First-principles data

GeTa2O6 (Cc), holes / HSE06 + spin-orbit coupling / Seebeck coefficient at 600 K (doping 1e+18 per cm³) 710 μV/K / Seebeck coefficient at 600 K (doping 1e+19 per cm³) 511 μV/K / Seebeck coefficient at 600 K (doping 1e+20 per cm³) 314 μV/K / Seebeck coefficient at 600 K (doping 1e+21 per cm³) 126 μV/K
Ba₃Bi₂O₈ (#166), free carriers (electrons) / HSE06 + spin-orbit coupling / Seebeck coefficient at 600 K (doping 1e+18 per cm³) -464 μV/K / Seebeck coefficient at 600 K (doping 1e+19 per cm³) -270 μV/K / Seebeck coefficient at 600 K (doping 1e+20 per cm³) -106 μV/K
Ba₂TbSbO₆ (#225), free carriers (electrons) / HSE / Seebeck coefficient at 600 K (doping 1e+18 per cm³) -459 μV/K / Seebeck coefficient at 600 K (doping 1e+19 per cm³) -266 μV/K / Seebeck coefficient at 600 K (doping 1e+20 per cm³) -109 μV/K
Ba₃Si₂As₄ (#15), holes / r2SCAN + spin-orbit coupling (remark: The undoped crystal's own electrons and holes change the coefficient by 10 μV/K or more up to 10¹⁹ per cm³ at 900 K, and the second set's often at heavier doping and lower temperature too. Those values hang on the gap, and on giving electrons and holes the same relaxation time. r2SCAN usually makes a gap too narrow. HSE06 gives these bands a gap of 1.32 eV) / Seebeck coefficient at 600 K (doping 1e+18 per cm³) 723 μV/K / Seebeck coefficient at 600 K (doping 1e+19 per cm³) 525 μV/K / Seebeck coefficient at 600 K (doping 1e+20 per cm³) 327 μV/K / Seebeck coefficient at 600 K (doping 1e+21 per cm³) 136 μV/K
Ag₂SeO₃ (#14), holes / HSE06 + spin-orbit coupling / Seebeck coefficient at 600 K (doping 1e+18 per cm³) 804 μV/K / Seebeck coefficient at 600 K (doping 1e+19 per cm³) 606 μV/K / Seebeck coefficient at 600 K (doping 1e+20 per cm³) 407 μV/K / Seebeck coefficient at 600 K (doping 1e+21 per cm³) 212 μV/K
Mg₄TiN₄ (#2), free carriers (electrons) / HSE06 + spin-orbit coupling / Seebeck coefficient at 600 K (doping 1e+18 per cm³) -490 μV/K / Seebeck coefficient at 600 K (doping 1e+19 per cm³) -294 μV/K / Seebeck coefficient at 600 K (doping 1e+20 per cm³) -122 μV/K
CaMo₂O₇ (#4), free carriers (electrons) / HSE06 + spin-orbit coupling (remark: The electrons are so heavy that they may hop rather than move in bands, which the calculation assumes) / Seebeck coefficient at 600 K (doping 1e+18 per cm³) -792 μV/K / Seebeck coefficient at 600 K (doping 1e+19 per cm³) -593 μV/K / Seebeck coefficient at 600 K (doping 1e+20 per cm³) -395 μV/K / Seebeck coefficient at 600 K (doping 1e+21 per cm³) -195 μV/K
Na₁₄Cd₂O₉ (#147), free carriers (electrons) / r2SCAN + spin-orbit coupling / Seebeck coefficient at 600 K (doping 1e+18 per cm³) -450 μV/K / Seebeck coefficient at 600 K (doping 1e+19 per cm³) -257 μV/K / Seebeck coefficient at 600 K (doping 1e+20 per cm³) -97 μV/K
ordered ZnSe₀.₅S₀.₅ (#156), free carriers (electrons) / HSE06 + spin-orbit coupling / Seebeck coefficient at 600 K (doping 1e+18 per cm³) -364 μV/K / Seebeck coefficient at 600 K (doping 1e+19 per cm³) -178 μV/K / Seebeck coefficient at 600 K (doping 1e+20 per cm³) -55 μV/K
CaRhIn₄ (#51), holes / r2SCAN + spin-orbit coupling (remark: The undoped crystal's own electrons and holes change the coefficient by 10 μV/K or more up to 10²¹ per cm³ at 300 K, up to 10²¹ at 600 K and up to 10²¹ at 900 K, and the second set's often at heavier doping and lower temperature too. Those values, of which some even have their sign reversed, hang on the overlap, and on giving electrons and holes the same relaxation time. HSE06 gives these bands no gap) / Seebeck coefficient at 600 K (doping 1e+18 per cm³) 1 μV/K / Seebeck coefficient at 600 K (doping 1e+19 per cm³) 1 μV/K / Seebeck coefficient at 600 K (doping 1e+20 per cm³) 1 μV/K / Seebeck coefficient at 600 K (doping 1e+21 per cm³) -1 μV/K
CaSc₂O₄ (#227), holes / r2SCAN + spin-orbit coupling / Seebeck coefficient at 600 K (doping 1e+18 per cm³) 823 μV/K / Seebeck coefficient at 600 K (doping 1e+19 per cm³) 625 μV/K / Seebeck coefficient at 600 K (doping 1e+20 per cm³) 426 μV/K / Seebeck coefficient at 600 K (doping 1e+21 per cm³) 230 μV/K
Hf₂O(PO₄)₂ (#64), holes / HSE06 + spin-orbit coupling / Seebeck coefficient at 600 K (doping 1e+18 per cm³) 746 μV/K / Seebeck coefficient at 600 K (doping 1e+19 per cm³) 548 μV/K / Seebeck coefficient at 600 K (doping 1e+20 per cm³) 350 μV/K / Seebeck coefficient at 600 K (doping 1e+21 per cm³) 161 μV/K
Ruddlesden-Popper Ba₃Zr₂S₇ (#139), holes / HSE06 + spin-orbit coupling / Seebeck coefficient at 600 K (doping 1e+18 per cm³) 692 μV/K / Seebeck coefficient at 600 K (doping 1e+19 per cm³) 494 μV/K / Seebeck coefficient at 600 K (doping 1e+20 per cm³) 304 μV/K / Seebeck coefficient at 600 K (doping 1e+21 per cm³) 152 μV/K
Sn₂O(CN₂) (#56), holes / HSE06 + spin-orbit coupling / Seebeck coefficient at 600 K (doping 1e+18 per cm³) 526 μV/K / Seebeck coefficient at 600 K (doping 1e+19 per cm³) 330 μV/K / Seebeck coefficient at 600 K (doping 1e+20 per cm³) 150 μV/K / Seebeck coefficient at 600 K (doping 1e+21 per cm³) 46 μV/K
antifluorite Mg₂C, free carriers (electrons) / r2SCAN + spin-orbit coupling (remark: The undoped crystal's own electrons and holes change the coefficient by 10 μV/K or more up to 10¹⁸ per cm³ at 900 K, and the second set's often at heavier doping and lower temperature too. Those values hang on the gap, and on giving electrons and holes the same relaxation time. r2SCAN usually makes a gap too narrow. HSE06 gives these bands a gap of 1.39 eV) / Seebeck coefficient at 600 K (doping 1e+18 per cm³) -517 μV/K / Seebeck coefficient at 600 K (doping 1e+19 per cm³) -321 μV/K / Seebeck coefficient at 600 K (doping 1e+20 per cm³) -142 μV/K
Cu₆SnWS₈ (#216), free carriers (electrons) / HSE06 + spin-orbit coupling / Seebeck coefficient at 600 K (doping 1e+18 per cm³) -432 μV/K / Seebeck coefficient at 600 K (doping 1e+19 per cm³) -246 μV/K / Seebeck coefficient at 600 K (doping 1e+20 per cm³) -125 μV/K / Seebeck coefficient at 600 K (doping 1e+21 per cm³) -83 μV/K